Q: What does r²SCAN give for AlPd5Sc [P4/mmm, no. 123]?
A: The interband part of Im ε(ω) at a photon energy of 3 eV is 19 and the interband part of Im ε(ω) at a photon energy of 5 eV is 6.8.

Task: estimate the r²SCAN result for tetragonal CuZr2.
Answer: interband part of Im ε(ω) at a photon energy of 0.5 eV 55, interband part of Im ε(ω) at a photon energy of 0.75 eV 51, interband part of Im ε(ω) at a photon energy of 1 eV 40, interband part of Im ε(ω) at a photon energy of 1.25 eV 38, interband part of Im ε(ω) at a photon energy of 1.5 eV 32 and interband part of Im ε(ω) at a photon energy of 2 eV 21

Task: estimate the r²SCAN result for ordered Hf0.5Zr0.5N [P63/mmc, no. 194].
Answer: interband part of Im ε(ω) at a photon energy of 0.5 eV 8.4, interband part of Im ε(ω) at a photon energy of 0.75 eV 24, interband part of Im ε(ω) at a photon energy of 1 eV 26, interband part of Im ε(ω) at a photon energy of 1.25 eV 28, interband part of Im ε(ω) at a photon energy of 1.5 eV 27 and interband part of Im ε(ω) at a photon energy of 2 eV 33

Task: estimate the r²SCAN result for AlPd3Mg3 [R-3m, no. 166].
Answer: interband part of Im ε(ω) at a photon energy of 3 eV 7.1 and interband part of Im ε(ω) at a photon energy of 5 eV 4.4